formula  symmetry  theory  result
CuNSZr  #166  r²SCAN  single-crystal elastic constant C11 231 GPa; single-crystal elastic constant C12 130 GPa; single-crystal elastic constant C13 93.2 GPa; single-crystal elastic constant C33 227 GPa; single-crystal elastic constant C44 67.6 GPa; single-crystal elastic constant C14 -8.3 GPa
Ba2FeGe2O7  #113  r2SCAN+U  single-crystal elastic constant C11 128 GPa; single-crystal elastic constant C12 68.8 GPa; single-crystal elastic constant C13 55.3 GPa; single-crystal elastic constant C33 113 GPa; single-crystal elastic constant C44 30.7 GPa; single-crystal elastic constant C66 39.0 GPa
Ni7Sn3  #12  r²SCAN  single-crystal elastic constant C11 232 GPa; single-crystal elastic constant C12 149 GPa; single-crystal elastic constant C13 117 GPa; single-crystal elastic constant C22 239 GPa; single-crystal elastic constant C23 134 GPa; single-crystal elastic constant C33 267 GPa
C16H8Cl2Cu2N4O2  #2  r2SCAN+rVV10  single-crystal elastic constant C11 33.6 GPa; single-crystal elastic constant C12 18.1 GPa; single-crystal elastic constant C13 16.6 GPa; single-crystal elastic constant C22 48.2 GPa; single-crystal elastic constant C23 21.3 GPa; single-crystal elastic constant C33 27.3 GPa